Simulation summary

crystal	functional	remark	Cahill-Pohl minimum thermal conductivity at 300 K [W/(m K)]	Cahill-Pohl minimum thermal conductivity at high temperature [W/(m K)]	longitudinal speed of sound [km/s]	transverse speed of sound [km/s]
a-Si-Al-O-N (cation ratio Si:Al = 64:36, N/(N+O) = 0.55)	r2SCAN+rVV10	a learned potential made the glass	1.5	2.0	8.64	4.94
amorphous Al48Si36P16 oxide	r2SCAN+rVV10	a learned potential made the glass	1.1	1.3	6.11	3.55
a-Ge–Te–Se–S (32 at.% Ge, 18 at.% Te, 12 at.% Se and 38 at.% S)	r2SCAN+rVV10	a learned potential made the glass; its conductivities tend to be high	0.30	0.31	2.50	1.41
a-InZnHfOx (In:Zn:Hf = 38:34:28)	r2SCAN+rVV10	a learned potential made the glass	0.87	0.96	4.70	2.36
amorphous zinc indium oxide (Zn₀.₅₆In₀.₄₄O₁.₂₂)	r2SCAN+rVV10	a learned potential made the glass	0.90	1.0	4.98	2.43
a-Ge–Si–Se (25 at.% Ge, 11 at.% Si and 64 at.% Se)	r2SCAN+rVV10	a learned potential made the glass; its conductivities tend to be high	0.26	0.27	2.27	1.22
amorphous Al46Hf32Si22 oxide	r2SCAN+rVV10	a learned potential made the glass	1.1	1.2	5.42	2.97
a-P–Se–S (5 at.% P, 51 at.% Se and 44 at.% S)	r2SCAN+rVV10	a learned potential made the glass; its conductivities tend to be high	0.26	0.27	2.22	1.17
a-PbNbHfBiOx (Pb:Nb:Hf:Bi = 45:27:20:8)	r2SCAN+rVV10	a learned potential made the glass	0.54	0.56	3.18	1.64
a-AlHfMgOx (Al:Hf:Mg = 62:24:14)	r2SCAN+rVV10	a learned potential made the glass	1.2	1.4	6.15	3.33
amorphous Si72N28 at 2.377 g/cm³	r2SCAN+rVV10	a learned potential made the glass	1.2	1.5	8.11	4.84
a-Sb–Te–Se (28 at.% Sb, 10 at.% Te and 62 at.% Se)	r2SCAN+rVV10	a learned potential made the glass; its conductivities tend to be high	0.25	0.26	2.20	1.17
amorphous Ge32Se35Te33	r2SCAN+rVV10	a learned potential made the glass; its conductivities tend to be high	0.26	0.26	2.24	1.24
a-HfLuZrOx (Hf:Lu:Zr = 35:34:31)	r2SCAN+rVV10	a learned potential made the glass	0.93	1.0	4.98	2.64
a-Ge–Te–Se (26 at.% Ge, 5 at.% Te and 69 at.% Se)	r2SCAN+rVV10	a learned potential made the glass; its conductivities tend to be high	0.24	0.24	2.07	1.13
a-Si-Hf-Al-O-N (cation ratio Si:Hf:Al = 50:27:23, N/(N+O) = 0.5)	r2SCAN+rVV10	a learned potential made the glass	1.2	1.4	6.29	3.52
a-Hf-Al-O-N (cation ratio Hf:Al = 51:49, N/(N+O) = 0.14)	r2SCAN+rVV10	a learned potential made the glass	1.1	1.3	5.72	3.04
a-Ga–As–Se (30 at.% Ga, 21 at.% As and 49 at.% Se)	r2SCAN+rVV10	a learned potential made the glass; its conductivities tend to be high	0.39	0.40	3.03	1.71
a-Ga–Ge–Se (30 at.% Ga, 39 at.% Ge and 31 at.% Se)	r2SCAN+rVV10	a learned potential made the glass; its conductivities tend to be high	0.53	0.56	3.90	2.25
a-C:H (49 at.% H, ρ = 1.536 g/cm³)	r2SCAN+rVV10	a learned potential made the glass	1.6	2.2	7.34	3.78